Crystal, Space group, Method, Interband ε2 (0.5 eV), Interband ε2 (0.75 eV), Interband ε2 (1 eV), Interband ε2 (1.25 eV), Interband ε2 (1.5 eV), Interband ε2 (2 eV)
Pd4Ag3Ga, I4/mmm, r2SCAN meta-GGA, 80, 33, 25, 25, 22, 16